DFT results

r2SCAN run on ordered K₀.₅Na₀.₅O₂ (P2/c) finished: energy above the hull (EAH) = 21 meV atom⁻¹, cohesive energy per atom = 3.09 eV atom⁻¹, ρ = 2.26 g/cm^3
r²SCAN+rVV10 run on C₁₂H₉Cl₅FeN₃P₃ (P2₁/m) finished: energy above the hull (EAH) = 311 meV atom⁻¹, cohesive energy per atom = 4.69 eV atom⁻¹, ρ = 1.88 g/cm^3
r2SCAN run on CuGaF₆ (R3̄) finished: energy above the hull (EAH) = 21 meV atom⁻¹, cohesive energy per atom = 3.76 eV atom⁻¹, ρ = 4.62 g/cm^3
r2SCAN run on Ag₃Sc₃TiSe₈ (R3̄m) finished: energy above the hull (EAH) = 48 meV atom⁻¹, cohesive energy per atom = 4.28 eV atom⁻¹, ρ = 5.49 g/cm^3
r2SCAN run on IrAsP (P2₁/c) finished: energy above the hull (EAH) = 0.0 meV atom⁻¹, cohesive energy per atom = 5.18 eV atom⁻¹, ρ = 10.02 g/cm^3, formation energy with SOC = -0.708 eV atom⁻¹
r²SCAN+rVV10 run on C27H33N3O5 (P1) finished: energy above the hull (EAH) = 150 meV atom⁻¹, cohesive energy per atom = 4.83 eV atom⁻¹, ρ = 1.41 g/cm^3
r²SCAN+rVV10 run on C₁₈H₁₇ClFNOS (P2₁) finished: energy above the hull (EAH) = 222 meV atom⁻¹, cohesive energy per atom = 4.92 eV atom⁻¹, ρ = 1.45 g/cm^3
r²SCAN+U run on Ce(OH)2F (P21/m) finished: energy above the hull (EAH) = 0.0 meV atom⁻¹, ρ = 4.79 g/cm^3
r²SCAN+U run on Cs₂NiAtO₆ (C2/m) finished: energy above the hull (EAH) = 142 meV atom⁻¹, ρ = 5.39 g/cm^3, formation energy with SOC = -0.880 eV atom⁻¹
r²SCAN+rVV10 run on C₂H₁₂N₆O₈S₂Zn (I4̄2d) finished: energy above the hull (EAH) = 42 meV atom⁻¹, cohesive energy per atom = 4.15 eV atom⁻¹, ρ = 2.01 g/cm^3
r²SCAN+rVV10 run on Tl₂PaU₂S₆ (C2/m) finished: energy above the hull (EAH) = 73 meV atom⁻¹, cohesive energy per atom = 5.28 eV atom⁻¹, ρ = 6.82 g/cm^3, formation energy with SOC = -1.417 eV atom⁻¹
r²SCAN+rVV10 run on C₆O₃N₆ (P2₁) finished: energy above the hull (EAH) = 736 meV atom⁻¹, cohesive energy per atom = 5.27 eV atom⁻¹, ρ = 1.81 g/cm^3
r2SCAN run on Na₃Li₂ReO₆ (C2/m) finished: energy above the hull (EAH) = 11 meV atom⁻¹, cohesive energy per atom = 4.58 eV atom⁻¹, ρ = 4.88 g/cm^3, formation energy with SOC = -1.989 eV atom⁻¹
r2SCAN run on TiIrCuSn (F-43m) finished: energy above the hull (EAH) = 107 meV atom⁻¹, cohesive energy per atom = 5.18 eV atom⁻¹, ρ = 11.31 g/cm^3, formation energy with SOC = -0.430 eV atom⁻¹
r²SCAN+rVV10 run on RbLiU₂Se₅ (I4/mcm) finished: energy above the hull (EAH) = 1 meV atom⁻¹, cohesive energy per atom = 4.66 eV atom⁻¹, ρ = 6.89 g/cm^3
r²SCAN+U+rVV10 run on Co₃TeI₇ (P1) finished: energy above the hull (EAH) = 153 meV atom⁻¹, ρ = 4.87 g/cm^3, formation energy with SOC = -0.080 eV atom⁻¹
r²SCAN+rVV10 run on Tl₂Ca₃I₈ (C2/m) finished: energy above the hull (EAH) = 42 meV atom⁻¹, cohesive energy per atom = 3.23 eV atom⁻¹, ρ = 4.50 g/cm^3, formation energy with SOC = -1.426 eV atom⁻¹
r2SCAN run on K₂MgPu₃O₁₂ (P1̄) finished: energy above the hull (EAH) = 69 meV atom⁻¹, cohesive energy per atom = 5.10 eV atom⁻¹, ρ = 5.49 g/cm^3, formation energy with SOC = -2.562 eV atom⁻¹
r2SCAN run on Ca6AsP2N (P21/c) finished: energy above the hull (EAH) = 94 meV atom⁻¹, cohesive energy per atom = 3.91 eV atom⁻¹, ρ = 2.63 g/cm^3
r²SCAN+rVV10 run on CsBaAcBr6 (P-31c) finished: energy above the hull (EAH) = 126 meV atom⁻¹, cohesive energy per atom = 4.01 eV atom⁻¹, ρ = 3.91 g/cm^3, formation energy with SOC = -2.256 eV atom⁻¹
r2SCAN run on Rb₂HgF₄ (I4/mmm) finished: energy above the hull (EAH) = 6 meV atom⁻¹, cohesive energy per atom = 3.16 eV atom⁻¹, ρ = 5.15 g/cm^3, formation energy with SOC = -2.369 eV atom⁻¹
r²SCAN+rVV10 run on C23H34O3 (P1) finished: energy above the hull (EAH) = 109 meV atom⁻¹, cohesive energy per atom = 4.62 eV atom⁻¹, ρ = 1.27 g/cm^3
r²SCAN+U run on NaCeSn₂Cl₈ (P1̄) finished: energy above the hull (EAH) = 51 meV atom⁻¹, ρ = 3.11 g/cm^3
r²SCAN+rVV10 run on Cs₂BaU₂Se₇ (I4/mmm) finished: energy above the hull (EAH) = 21 meV atom⁻¹, cohesive energy per atom = 4.50 eV atom⁻¹, ρ = 5.65 g/cm^3, formation energy with SOC = -1.626 eV atom⁻¹
r²SCAN+U run on ZnCr(BO₃)₂ (R3̄) finished: energy above the hull (EAH) = 71 meV atom⁻¹, ρ = 4.43 g/cm^3
r2SCAN run on Ac₂AsH₃ (C2/m) finished: energy above the hull (EAH) = 45 meV atom⁻¹, cohesive energy per atom = 3.82 eV atom⁻¹, ρ = 7.58 g/cm^3, formation energy with SOC = -0.999 eV atom⁻¹
r²SCAN+rVV10 run on BaThI₆ (Cc) finished: energy above the hull (EAH) = 52 meV atom⁻¹, cohesive energy per atom = 3.77 eV atom⁻¹, ρ = 4.88 g/cm^3, formation energy with SOC = -1.595 eV atom⁻¹
r²SCAN+rVV10 run on Cu₂MoO₄(SeO₃) (P2₁/c) finished: energy above the hull (EAH) = 19 meV atom⁻¹, cohesive energy per atom = 4.64 eV atom⁻¹, ρ = 4.71 g/cm^3; vs experimental value: density 4.607 g/cm³ (calculated from unit cell, X-ray)
r²SCAN+U run on RbTlPuF₆ (P3̄1c) finished: energy above the hull (EAH) = 81 meV atom⁻¹, ρ = 5.74 g/cm^3
r2SCAN run on Ca₂Al₃O₆F (P1̄) finished: energy above the hull (EAH) = 10 meV atom⁻¹, cohesive energy per atom = 6.17 eV atom⁻¹, ρ = 3.05 g/cm^3
r²SCAN+U run on PbNi6Mn2Te3O18 (P63/m) finished: energy above the hull (EAH) = 0.0 meV atom⁻¹, ρ = 6.72 g/cm^3, formation energy with SOC = -1.397 eV atom⁻¹
r²SCAN+rVV10 run on C₃H₁₁ClNOP (P1̄) finished: energy above the hull (EAH) = 55 meV atom⁻¹, cohesive energy per atom = 3.89 eV atom⁻¹, ρ = 1.37 g/cm^3